DFT results

crystal	symmetry	case	theory	surface electron affinity (EA) [eV]
trigonal SrB₁₂H₁₂	P31c	(101̄0) facet, top layer H, then a half layer of H, BH and BH, from the bulk band edges	r²SCAN	1.67
rhombohedral YScAl₂N₄	R3m	(112̄0) facet, 7.8 Å film	HISS	1.79
tetragonal BeGeSb₂	I4̄2d	(001) facet, top layer a half layer of Sb, then BeGe, from the bulk band edges	HSE06	4.13
Sr2SnVO6	P21/c	(001) surface, ending in 2 O over SnV, from the bulk band edges	r²SCAN+U	3.76
tetragonal In₂S₃	-	(112) facet, top layer a half layer of InS₂, then InS₂ and S, from the bulk band edges	r²SCAN	5.18
rhombohedral Sr₄RhO₆	R3̄c	(022̄1) facet, top layer O, then Sr₂O (out of Sr₂O₂) and O, from the bulk band edges	r²SCAN	2.97